BaAgP3O9 (P212121) by r2SCAN → EFG tensor eigenvalue Vzz for Ag 6.34 ×10²¹ V/m², ηQ(Ag) 0.92, EFG tensor eigenvalue Vzz for Ba -7.62 ×10²¹ V/m², ηQ(Ba) 0.72, size of the Ba NMR quadrupolar coupling CQ 43.5 MHz, highest NQR transition frequency for Ba 23.6 MHz
Mg3IrO6 (Ia-3) by HSE06 → calculated Eg (direct) 2.00 eV, theoretical density 5.64 g/cm^3, signed distance to the hull of all other phases (positive above) 63 meV/atom
rhombohedral BaAl2O(BO3)2 (No. 155) by r2SCAN → bulk elastic modulus 96 GPa
Sc2HfZrO (P4/mmm) by r2SCAN → heat of formation -1.19 eV/atom
tetragonal Rb2CdCrCl6 (No. 139) by r²SCAN+U+rVV10 → energy above the ground-state hull 18 meV/atom, theoretical density 3.44 g/cm^3
orthorhombic CsKEu2I6 (No. 38) by r²SCAN+rVV10 → fully spin-polarised energy range at the top of the valence band 2.71 eV, absolute difference between majority- and minority-spin CBM energies 0.33 eV
monoclinic Al2Ge2O7 (No. 10) by HSE06 → calculated band gap 4.64 eV
tetragonal GdYV2O8 (No. 119), at 300 K by r2SCAN → cubic anharmonicity of the forces at classical thermal amplitudes as a percentage of the harmonic term 14, percentage contribution of four-phonon processes to the scattering of heat-carrying phonons 7, 100 × κC/(κP + κC) 5
cubic Mg3CdS4 (No. 215) by HSE06 → high-frequency dielectric constant ε∞ 4.07, refractive index 2.02, optical anisotropy Δn 0.000, normal-incidence reflectivity from ε∞ 0.114, electronic polarizability 22.5 Å³ per formula unit
tetragonal AcSbOS2 (No. 129) by r²SCAN+rVV10 → energy above the ground-state hull 16 meV/atom, energy of cohesion 5.01 eV/atom, theoretical density 6.20 g/cm^3, heat of formation with spin-orbit effects included -1.879 eV/atom
WRu5Si4 (P4/mmm) by r2SCAN → unscreened Drude plasma frequency ħω_p 5.41 eV, lowest of the three principal unscreened plasma energies 3.69 eV, solar absorptance of an opaque sample 46 %, visible transmittance T_vis at a film thickness of 10 nm 23 %, width of the hyperbolic region 0.03 eV, average interband contribution to Im(ε) in the 800–2500 nm range 16
KInO2 (P63/mmc) by PBEsol → threshold energy for strong absorption (10 per micrometer) 3.483 eV, R(589 nm) 13.26 %, n at 589 nm 2.145, imaginary refractive index (589 nm) 0.000, n at 193 nm 2.150, imaginary refractive index (193 nm) 0.852
KHgTlCl6 (P312) by PBEsol → static dielectric constant ε0 9.4
tetragonal Li6FeN4 (No. 137) by r2SCAN → calculated Eg (direct) 1.09 eV
MgZn3Al2 (C2/c) by r2SCAN → plasma energy 8.56 eV, Fermi velocity vF (rms) 12.2 ×10⁵ m/s, ρ0λ product 8.72 ×10⁻¹⁶ Ω m², min. plasma freq. 8.35 eV, maximum plasma frequency 8.91 eV, resistivity × MFP along the best axis 8.25 ×10⁻¹⁶ Ω m²
monoclinic iridium trifluoride (IrF3) (No. 12) by r²SCAN+rVV10 → electron effective mass 2.40 m0
NbC(100) (Fm-3m)/HfZrO4(001) (P21) [ferroelectric hafnia (100)] interface by r²SCAN+rVV10 → shortest interatomic distance across the interface 2.10 Å, interface dipole -0.82 eV
tetragonal CaAu2F8 (No. 124) by r2SCAN → electron Fröhlich coupling constant 5.01, stabilisation energy of the electron polaron 230 meV, average LO phonon energy 43 meV
trigonal GaAl5N4P2 (No. 156) by r²SCAN+D3(BJ)-ATM → calculated E_LUMO − E_HOMO 0.000 eV
monoclinic KLiPO3F·H2O (No. 14), conduction-band electrons by r²SCAN + SOC → thermoelectric power at 900 K and a carrier density of 1e+18 cm⁻³ -558 uV/K, thermoelectric power at 900 K and a carrier density of 1e+19 cm⁻³ -361 uV/K, thermoelectric power at 900 K and a carrier density of 1e+20 cm⁻³ -174 uV/K
orthorhombic La2Ni2Cu (No. 63), (010) slab by RPBE → ΔE_ads of undissociated N2 at the RPBE level -0.75 eV
hexagonal Yb5Ge3 (No. 193) by r2SCAN → absolute local spin moment on Yb including SOC 0.21 μ_B, net μ_spin (SOC) 1.11 μB per formula unit
orthorhombic MoNiSi (No. 62), (100) slab, 6.0 Å film by r2SCAN → vacuum work function 4.80 eV
orthorhombic Pt4Ge5 (No. 31) by r2SCAN → theoretical density 12.26 g/cm^3, signed distance to the hull of all other phases (positive above) 19 meV/atom, energy of cohesion 5.10 eV/atom, N(EF) 0.31 per eV per atom